First-principles data

crystal & symmetry & method & bulk modulus [GPa] & experiment \\
\hline
Ni3Zn2Ge & Cmmm, #65 & DFT (r2SCAN) & 167 & - \\
Mn2SiO4 & Pnma & vdW-DF-cx & 123 & bulk modulus 128.8 GPa (olivine, single crystal, 298 K, adiabatic, Hill average of single-crystal constants, resonance) \\
Mg2VNi9 & P4/mmm, #123 & DFT (r2SCAN) & 174 & - \\
Mg2ZnF6 & P42/mnm, #136 & DFT (r2SCAN) & 109 & - \\
Sr2TeI2 & R-3m & rVV10 & 19 & - \\
Co2RhBi3 & P63/mcm & r2SCAN+rVV10 & 94 & - \\
V8Ga4BC3 & R3m, #160 & SevenNet-l3i5 (machine-learned potential) & 156 & - \\
InGaNSb & P3m1, #156 & DFT (LDA) & 78 & - \\
Ba10TiRu4O20 & Fmm2, #42 & DFT (r2SCAN) & 115 & - \\
Ca3Ni2Al7 & R-3m & DFT (r2SCAN) & 75 & - \\
Y12Ni6Sb & Im-3, #204 & DFT (r2SCAN) & 60 & - \\
BiInWO6 & P-31c, #163 & DFT (r2SCAN) & 138 & - \\
Ba3Cr2O8 & Cc, #9 & r2SCAN+U & 79 & - \\
ErNiIn & P-62m, #189 & DFT-PBEsol & 100 & - \\
CrMoSe4 & P-6m2, #187 & r2SCAN+rVV10 & 43 & - \\
MnTa4S8 & P63/mmc & DFT (r2SCAN) & 71 & - \\